Calculated properties

Within r²SCAN+rVV10, monoclinic AgLiKSbSe2S2 (C2) is found to have a unit-cell volume (Z = 2) of 409.8 Å³.
Within LDA, TaPt (P4/mmm) is found to have a cell volume V of 31.12 Å³, a number of atoms in the cell of 2 and a volume per atom of 15.56 Å³.
monoclinic MoSn3Cu8Se4S8 (Cm) was studied in r²SCANh, where its unit cell volume equals 992.6 Å³ and its number of atoms in the cell equals 48.
Within r²SCAN+D3(BJ), trigonal Nb3TaS5Te3 (P3m1) is found to have a unit cell volume of 264.6 Å³ and a number of atoms in the cell of 12.
β-strontium carbodiimide (R-3m) was studied in optB88-vdW, where its unit-cell volume (hexagonal axes) equals 208.4 Å³, its number of formula units Z equals 3 and its volume per atom equals 17.36 Å³.
A15 Mo3Sn (Pm-3n) was studied in r²SCAN+SOC, where its conventional cell volume (8 atoms) equals 132.2 Å³.
Within SevenNet-0 (machine-learned potential), tetragonal magnesium zirconium trioxide (P4mm) is found to have a unit-cell volume (5 atoms) of 73.51 Å³ and a volume per atom of 14.70 Å³.
Within PBE, trigonal Zn2MnLi3Ge2 (P-3m1) is found to have a volume of the conventional unit cell of 257.9 Å³, a number of atoms in the cell of 16 and a volume per atom of 16.12 Å³.
orthorhombic ZnMg3Sb8 (C222) was studied in r²SCAN+rVV10, where its unit cell volume equals 715.9 Å³, its number of formula units Z equals 2 and its volume per atom equals 29.83 Å³.
Within PET-OMat-S (machine-learned potential), tetragonal In3PAs2 (I-4m2) is found to have a volume of the unit cell of 342.7 Å³ and a number of atoms in the cell of 12.
orthorhombic TiZrB2 (Pmn2_1) was studied in r2SCAN, where its cell volume V (8 atoms) equals 96.96 Å³ and its volume per atom equals 12.12 Å³.
Within PBEsol, hexagonal TaMg14Ca (P-6m2) is found to have a unit cell volume (Z = 1) of 361.9 Å³.
LiCuFe2Se4 (Fmm2) was studied in r2SCAN, where its volume of the unit cell equals 728.6 Å³ and its number of atoms in the cell equals 32.
tetragonal In2MgLa (P4/mmm) was studied in r2SCAN, where its volume of the conventional unit cell equals 107.4 Å³ and its number of atoms in the cell equals 4.
Within r2SCAN, cubic Ag3RhMg4 (Im-3m) is found to have a volume of the conventional unit cell of 272.3 Å³, a number of atoms in the cell of 16 and a volume per atom of 17.02 Å³.
orthorhombic Ta5Sc (Cmmm) was studied in PBEsol, where its cell volume (12 atoms) equals 218.6 Å³.
tetragonal SnTi6Pb5O18 (P4mm) was studied in r²SCAN+rVV10, where its volume of the conventional unit cell equals 384.0 Å³, its number of atoms in the cell equals 30 and its volume per atom equals 12.80 Å³.
tetragonal In4SbAs2P (P-42m) was studied in PET-OMAD-S+D3(BJ) (machine-learned potential), where its volume of the unit cell equals 224.6 Å³ and its number of atoms in the cell equals 8.
Cs5AmO6 (C2/m) was studied in r2SCAN, where its volume of the unit cell (24 atoms) equals 564.7 Å³ and its volume per atom equals 23.53 Å³.
cubic Ni3Sb (Pm-3m) was studied in r2SCAN, where its volume of the unit cell equals 50.36 Å³ and its number of formula units Z equals 1.
rhombohedral Zn4CdSe5 (R3m) was studied in vdW-DF-cx, where its unit cell volume (hexagonal axes) equals 713.9 Å³, its number of atoms in the cell equals 30 and its volume per atom equals 23.80 Å³.
tetragonal PdAgTi4Zr6 (I4/mmm) was studied in PET-MAD-S 1.6 (machine-learned potential), where its unit-cell volume equals 482.2 Å³ and its number of atoms in the cell equals 24.
Within r2SCAN, tetragonal MgTeO4 (I-4) is found to have a unit cell volume (Z = 2) of 261.0 Å³ and a volume per atom of 21.75 Å³.
orthorhombic AgPtCoSc (Pmmm) was studied in PET-OMat-S (machine-learned potential), where its cell volume (Z = 1) equals 62.34 Å³.